Calculations on Hf1 N4 Y3 (#65) with r2SCAN yield a phonon energy ħω below which 50% of the resistivity ρ(77 K) arises of 17 meV.
With PBEsol with spin–orbit coupling, we obtain for CaAu4Cd2 (I4/mmm) a phonon energy ħω below which 50% of the resistivity ρ(77 K) arises of 7.2 meV.
Calculations on Au3 Hf1 (#59) with PBEsol with spin–orbit coupling yield a phonon energy ħω below which 50% of the resistivity ρ(77 K) arises of 8.8 meV.
Calculations on tantalum hemicarbide (#58) with r2SCAN yield a phonon energy ħω below which 50% of the resistivity ρ(77 K) arises of 18 meV.
Calculations on In7 Pd3 (#229) with r2SCAN yield a phonon energy ħω below which 50% of the resistivity ρ(77 K) arises of 8.4 meV.
With PBEsol with spin–orbit coupling, we obtain for ZrRuSb (F-43m) a phonon energy ħω below which 50% of the resistivity ρ(77 K) arises of 14 meV.
With r2SCAN, we obtain for BaSrGa2Ge2 (P63/mmc) a phonon energy ħω below which 50% of the resistivity ρ(77 K) arises of 6.3 meV.
Calculations on L10 AgAu (#123) with r2SCAN yield a phonon energy ħω below which 50% of the resistivity ρ(77 K) arises of 9.5 meV.